Computed values

| compound | space group | method | result |
|---|---|---|---|
| Ga2AlAs3 | I-4m2 | DFT (PBEsol) | cell volume V (Z = 2) 273.3 Å³ |
| CaAl$_2$Sb$_2$ | R$\bar{3}$m | PET-OMAD-S (machine-learned potential) | cell volume V (hexagonal axes, Z = 3) 417.4 Å³ |
| Li4MgGe2S7 | Cc | DFT (r2SCAN) | cell volume V 1154 Å³; number of formula units Z 4 |
| ordered GaTe$_{0.5}$S$_{0.5}$ | R$\bar{3}$m | PET-OMat-S (machine-learned potential) | cell volume V (hexagonal axes, 12 atoms) 267.1 Å³; volume per atom 22.25 Å³ |
| SnHf$_2$MoS$_8$ | P3m1 | PBE+D3(BJ) | cell volume V 246.4 Å³; number of atoms in the cell 12 |
| TiAlN$_2$ | P3m1 | DFT (PBEsol) | cell volume V 45.07 Å³; number of atoms in the cell 4 |
| Mg2ThS4 | Cmmm | DFT (r2SCAN) | cell volume V 320.5 Å³; number of atoms in the cell 14 |
| BaAgP | P63/mmc | optPBE-vdW | cell volume V 160.1 Å³; number of atoms in the cell 6; volume per atom 26.68 Å³ |
| ScAu$_2$Ga | Fm$\bar{3}$m | PET-OMAD-S (machine-learned potential) | cell volume V 276.3 Å³; number of formula units Z 4; volume per atom 17.27 Å³ |
| Ge$_3$B$_4$O$_{12}$ | R3 | DFT (PBE) | cell volume V (hexagonal axes) 1692 Å³; number of atoms in the cell 57 |
| ZrNiGe$_2$ | P4/nmm | DFT (r2SCAN) | cell volume V 129.3 Å³; number of formula units Z 2 |
| V$_4$FePt$_5$ | P4/mmm | DFT (r2SCAN) | cell volume V 139.8 Å³; number of formula units Z 1 |
| Ru2CoPdSi8 | R-3m | DFT (PBEsol) | cell volume V (hexagonal axes, 36 atoms) 526.2 Å³ |
| hcp Ru | P63/mmc | EAM (force field) | cell volume V (2 atoms) 27.16 Å³ |
| LiOsWO$_6$ | P321 | hybrid DFT (HSE06) | cell volume V (27 atoms) 274.1 Å³ |
| ScYN2 | P4/mmm | DFT (r2SCAN) | cell volume V 52.69 Å³; number of formula units Z 1 |
| L11 PtAg | - | AM05 | cell volume V (hexagonal axes) 92.84 Å³; number of formula units Z 3 |
| Hf$_2$VSi$_2$Ge | Cmmm | DFT (r2SCAN) | cell volume V (12 atoms) 194.5 Å³; volume per atom 16.21 Å³ |
| CoSbTe | Pmn2$_1$ | DFT (r2SCAN) | cell volume V 125.5 Å³; number of atoms in the cell 6; volume per atom 20.92 Å³ |
| ZrTiNb2Mn8 | P3m1 | MACE-MPA-0 (machine-learned potential) | cell volume V 160.6 Å³; number of atoms in the cell 12; volume per atom 13.38 Å³ |
| kesterite CZTS | - | DFT (PBE) | cell volume V 328.0 Å³; number of formula units Z 2 |
| Hf$_7$TiC$_2$N$_2$ | Pmm2 | DFT (r2SCAN) | cell volume V 184.6 Å³; number of atoms in the cell 12 |
| hcp silver | P6$_3$/mmc | DFT (PBE) | cell volume V (2 atoms) 35.73 Å³ |
| LiAlCr2V2O8 | Imm2 | r2SCAN+U | cell volume V 558.3 Å³; number of formula units Z 4 |